{"compound": "cinnabar-type mercury telluride", "method": "WC", "cell volume V (Z = 3) [Å³]": 179.6}
{"compound": "TiReSTe3", "space_group": "P3m1, No. 156", "method": "rVV10", "cell volume V [Å³]": 154.3, "number of atoms in the cell": 6}
{"compound": "NbZr2SiC4", "space_group": "P3m1, No. 156", "method": "MACE-MPA-0 (machine-learned potential)", "cell volume V [Å³]": 116.4, "number of atoms in the cell": 8}
{"compound": "W4S7Te", "space_group": "Cm, No. 8", "method": "PBE+D3(BJ)", "cell volume V [Å³]": 443.0, "number of formula units Z": 2}
{"compound": "LaYSc2O8", "space_group": "Cm, No. 8", "method": "r2SCAN", "cell volume V [Å³]": 297.8, "number of formula units Z": 2}
{"compound": "VSnO4", "space_group": "Pmn21, No. 31", "method": "HISS", "cell volume V [Å³]": 142.4, "number of atoms in the cell": 12, "volume per atom [Å³]": 11.87}
{"compound": "α-quartz germania", "method": "PW91", "cell volume V [Å³]": 129.6, "number of formula units Z": 3}
{"compound": "HfAu4", "space_group": "I4/mmm, No. 139", "method": "r2SCAN", "cell volume V (10 atoms) [Å³]": 181.6}
{"compound": "Re3B", "space_group": "Cmcm, No. 63", "method": "r2SCAN", "cell volume V (Z = 4) [Å³]": 197.1}
{"compound": "K2NaI2Br", "space_group": "Immm", "method": "PBEsol", "cell volume V (Z = 2) [Å³]": 449.1}
{"compound": "Mg6TiO8", "space_group": "Fm-3m, No. 225", "method": "r2SCAN", "cell volume V [Å³]": 595.2, "number of formula units Z": 4, "volume per atom [Å³]": 9.920}
{"compound": "ZnYSn2", "space_group": "P4/mmm, No. 123", "method": "HSE06", "cell volume V [Å³]": 92.85, "number of atoms in the cell": 4}
{"compound": "MoSeTe", "space_group": "P63mc", "method": "r2SCAN+D3(BJ)", "cell volume V (Z = 2) [Å³]": 136.6}
{"compound": "Ba2OTe", "space_group": "P4/nmm", "method": "optB86b-vdW", "cell volume V (Z = 2) [Å³]": 251.9}
{"compound": "Cu3O2Se", "space_group": "P-6m2, No. 187", "method": "PBEsol", "cell volume V (12 atoms) [Å³]": 161.0}
{"compound": "Ti4Al2CN", "space_group": "P-31m, No. 162", "method": "PET-OMat-S (machine-learned potential)", "cell volume V [Å³]": 327.1, "number of formula units Z": 3, "volume per atom [Å³]": 13.63}
{"compound": "PtCo2Pd", "space_group": "P3m1, No. 156", "method": "r2SCAN", "cell volume V (Z = 1) [Å³]": 53.11, "volume per atom [Å³]": 13.28}
{"compound": "β-MoB", "space_group": "Cmcm", "method": "optB86b-vdW", "cell volume V (Z = 4) [Å³]": 82.64}
{"compound": "HfSSe", "space_group": "P3m1, No. 156", "method": "LDA", "cell volume V [Å³]": 65.70, "number of formula units Z": 1, "volume per atom [Å³]": 21.90}
{"compound": "NbWS4", "space_group": "P-6m2, No. 187", "method": "PBE+D3(BJ)", "cell volume V (6 atoms) [Å³]": 108.0}
{"compound": "SrLaAuSi3", "space_group": "Fmmm, No. 69", "method": "r2SCAN", "cell volume V (Z = 8) [Å³]": 1105, "volume per atom [Å³]": 23.02}
{"compound": "Hf2Au3Zn", "space_group": "P4mm", "method": "LDA", "cell volume V (Z = 1) [Å³]": 102.3}
{"compound": "Sc5In2N7", "space_group": "C2/m", "method": "PBEsol", "cell volume V (Z = 2) [Å³]": 324.7}
{"compound": "AlGeTe3", "space_group": "P-31m", "method": "HSE06", "cell volume V [Å³]": 323.6, "number of atoms in the cell": 10, "volume per atom [Å³]": 32.36}
{"compound": "YCd", "space_group": "Pm-3m, No. 221", "method": "PBEsol", "cell volume V (2 atoms) [Å³]": 50.28, "volume per atom [Å³]": 25.14}
{"compound": "Cd4Zn2Al", "space_group": "I4/mmm", "method": "r2SCAN", "cell volume V (14 atoms) [Å³]": 284.0, "volume per atom [Å³]": 20.29}
{"compound": "HfTa2C2", "space_group": "Immm, No. 71", "method": "HSE06", "cell volume V [Å³]": 136.3, "number of formula units Z": 2, "volume per atom [Å³]": 13.63}
{"compound": "CuIrSiS4", "space_group": "Imma, No. 74", "method": "r2SCAN", "cell volume V (Z = 4) [Å³]": 465.4}
{"compound": "MoVS4", "space_group": "P-6m2, No. 187", "method": "rev-vdW-DF2", "cell volume V [Å³]": 104.7, "number of formula units Z": 1}
{"compound": "NaAlGeTe4", "space_group": "I-4", "method": "r2SCAN+rVV10", "cell volume V (Z = 2) [Å³]": 483.7, "volume per atom [Å³]": 34.55}
{"compound": "AgRh2O4", "space_group": "R-3m, No. 166", "method": "r2SCAN+rVV10", "cell volume V (hexagonal axes) [Å³]": 250.5, "number of formula units Z": 3}
{"compound": "VWPt2", "space_group": "C2/m", "method": "HSE06", "cell volume V (8 atoms) [Å³]": 116.2}